orthorhombic CuKMnSe2 in Cccm by r2SCAN+rVV10 → unit cell volume (Z = 4) 444.8 Å³
orthorhombic CuNiSc in Imma by r2SCAN+rVV10 → unit cell volume (Z = 4) 166.5 Å³
monoclinic Ra2SbSe in C2/m by r2SCAN → unit cell volume (16 atoms) 675.4 Å³, volume per atom 42.21 Å³
tetragonal KOH·2H2O in P4mm by r2SCAN+rVV10 → unit cell volume 78.03 Å³, number of formula units Z 1
cubic BeHg3S4 in P-43m by LDA → unit cell volume (Z = 1) 170.8 Å³, volume per atom 21.34 Å³
orthorhombic Mg3NbPt6Ta2 in Cmmm by PBEsol → unit cell volume (Z = 2) 375.7 Å³
Li2PtS2 in Immm by r2SCAN → unit cell volume 167.7 Å³, number of formula units Z 2
BaPd3Zn2 in P6/mmm by r2SCAN → unit cell volume (18 atoms) 345.2 Å³, volume per atom 19.18 Å³
monoclinic NbO2 in C2/m by r2SCAN+rVV10 → unit cell volume (24 atoms) 275.8 Å³, volume per atom 11.49 Å³
cubic AuInLiSc in F-43m by r2SCAN → unit cell volume (Z = 4) 288.0 Å³
rhombohedral ordered LiCd0.5Zn0.5P in R3m by PBE → unit cell volume (hexagonal axes) 315.7 Å³, number of atoms in the cell 18
orthorhombic BGaIn2Sb4 in Pmm2 by LDA → unit cell volume (8 atoms) 220.0 Å³